Calculated properties

At the DFT-r2SCAN level, RuPd (R-3m, rhombohedral) shows a unit cell volume (hexagonal axes, 12 atoms) of 170.6 Å³.

At the r2SCAN+U level, NiVO4 (Cmcm, orthorhombic) shows a unit cell volume of 267.8 Å³ and a number of formula units Z of 4.

According to GFN1-xTB (tight binding), Ga4P3N (P-43m, cubic) has a unit-cell volume (Z = 1) of 160.8 Å³ and a volume per atom of 20.10 Å³.

At the DFT-PBEsol level, TiWN2 (P-6m2, hexagonal) shows a unit cell volume of 38.60 Å³ and a number of formula units Z of 1.